Computed values

alpha-aluminum orthoarsenate, Mg on the Al site / DD-RSH-CAM / charge-state transition level (0/-) referenced to the VBM 3.49 eV / charge-state transition level (0/-) under the CBM 5.79 eV
Y₄Ga₂O₉ [#14], Ga interstitial / HSE06 / charge-state transition level (3+/+) referenced to the VBM 3.12 eV / charge-state transition level (3+/+) under the CBM 2.21 eV
α-PbO2-type GeO2 [Pbcn], C on O's site / r2SCAN with HSE06 band edges (remark: further charges may be stable) / charge-state transition level (2+/+) referenced to the VBM 1.87 eV / charge-state transition level (2+/+) under the CBM 2.11 eV
Ba₂TiSnO₆ [#225], Sn-on-Ba antisite defect / HSE06 / charge-state transition level (2+/0) referenced to the VBM 1.58 eV / charge-state transition level (2+/0) under the CBM 2.90 eV
bixbyite diindium trioxide [#206], Mg–Zn defect pair (Mg_In–Zn_In) / HSE06 (remark: the host may rearrange around Mg_In–Zn_In(+1)) / charge-state transition level (+/0) referenced to the VBM 0.60 eV / charge-state transition level (+/0) under the CBM 2.01 eV
Cd4Se3S [Pmn21], S on Cd's site, site 2a at 0 0.83 0.48 / r2SCAN+rVV10 with HSE06 band edges (remark: further charges may be stable) / charge-state transition level (2+/+) referenced to the VBM 0.11 eV / charge-state transition level (2+/+) under the CBM 1.62 eV / charge-state transition level (+/0) referenced to the VBM 0.49 eV / charge-state transition level (+/0) under the CBM 1.23 eV / charge-state transition level (0/2-) referenced to the VBM 1.42 eV / charge-state transition level (0/2-) under the CBM 0.30 eV
tetragonal SrSnO3 [I4/mcm], interstitial Sr / r2SCAN with HSE06 band edges (remark: further charges may be stable) / charge-state transition level (2+/+) referenced to the VBM 3.42 eV / charge-state transition level (2+/+) under the CBM 0.05 eV / charge-state transition level (+/0) referenced to the VBM 3.46 eV / charge-state transition level (+/0) under the CBM 0.01 eV
Mg₂Cd₃Se₅ [#119], H interstitial / HSE06 / charge-state transition level (+/-) referenced to the VBM 1.81 eV / charge-state transition level (+/-) under the CBM 0.45 eV